First-principles data

* BaSrAl2Ge2N6 in Pmc21: hybrid DFT (HSE06) total magnetic moment per atom 0.0 μB/atom
* PdGeS in Pca21: r2SCAN+rVV10 total magnetic moment per atom 0.0 μB/atom
* Mg2HfZr2 in I4/mmm: DFT (r2SCAN) total magnetic moment per atom 0.0 μB/atom
* Pt3RuNi4 in Pmm2: DFT (r2SCAN) total magnetic moment per atom 0.5 μB/atom
* Ba24Zr5WO36 in P-3: DFT (r2SCAN) (remark: the magnetic order is undecided) total magnetic moment per atom 0.0 μB/atom
* Ca2SnIrO6 in P21/c: DFT (r2SCAN) total magnetic moment per atom 0.0 μB/atom
* FeRhPtAu5 in Pmm2: rev-vdW-DF2 total magnetic moment per atom 0.5 μB/atom
* MgHgSe2 in I-42d: HSEsol total magnetic moment per atom 0.0 μB/atom
* UNpZr2N4 in P2/m: DFT (r2SCAN) total magnetic moment per atom 0.7 μB/atom
* CuGaSiSe4 in I-4: r2SCAN+rVV10 total magnetic moment per atom 0.0 μB/atom
* Sr3Sc4O9 in R32: r2SCAN+rVV10 total magnetic moment per atom 0.0 μB/atom
* Ga4SiS4 in Pa-3: DFT (r2SCAN) total magnetic moment per atom 0.0 μB/atom
* Co3Ru in Pm-3m: DFT (r2SCAN) total magnetic moment per atom 1.8 μB/atom
* NdCo2As2 in I4/mmm: DFT (r2SCAN) (remark: 4f moments left out; the magnetic order is undecided) total magnetic moment per atom 0.4 μB/atom
* LiFeSe2 in P-42m: r2SCAN+rVV10 total magnetic moment per atom 0.0 μB/atom
* TlGe2Te3 in P-31m: r2SCAN+rVV10 total magnetic moment per atom 0.0 μB/atom
* KAlSiTeSe3 in P1: r2SCAN+rVV10 total magnetic moment per atom 0.0 μB/atom
* Mn2Pd3Sb in P-3m1: DFT (r2SCAN) total magnetic moment per atom 0.7 μB/atom
* ThPaPu2As4 in P2/m: r2SCAN+rVV10 total magnetic moment per atom 0.0 μB/atom
* wurtzite MgS in P63mc: DFT (r2SCAN) total magnetic moment per atom 0.0 μB/atom
* Co2Cu in I4/mmm: DFT (PBEsol) total magnetic moment per atom 1.0 μB/atom
* RbCd3(CO3)4 in R32: DFT (r2SCAN) total magnetic moment per atom 0.1 μB/atom
* Mn2SnS4 in Cmmm, under +0.75% shear between [010] and [100]: AM05 total magnetic moment per atom 0.0 μB/atom
* double perovskite Sr2EuRuO6: DFT (r2SCAN) total magnetic moment per atom 0.0 μB/atom
* Fe2Ni5 (001) surface in C2/c, film 12.7 angstroms in thickness: DFT-LDA total magnetic moment per atom 1.2 μB/atom
* NaPb3PmO5 in P21/m: DFT (r2SCAN) (remark: 4f moments left out) total magnetic moment per atom 0.0 μB/atom
* MoSb14O24 in P1: r2SCANh total magnetic moment per atom 0.0 μB/atom
* Ba2FeAgO6 in Fm-3m: hybrid DFT (HSE06) (remark: not the ground state) total magnetic moment per atom 0.3 μB/atom
* Cs2MnF2I4 in I4/mmm: DFT (r2SCAN) total magnetic moment per atom 0.3 μB/atom
* tricobalt tetrasulfide in Fd-3m: DFT (r2SCAN) total magnetic moment per atom 0.0 μB/atom
* MgFe4Rh5 (110) surface in P4/mmm, film 6.3 angstroms in thickness: DFT-LDA total magnetic moment per atom 1.6 μB/atom
* Fe2O3 in R-3c: r2SCAN+rVV10 total magnetic moment per atom 2.0 μB/atom [lab value: saturation moment per atom = 0.002 μB (α (hematite), in a saturating field, along perpendicular to [111], weak ferromagnetic moment of canted antiferromagnet)]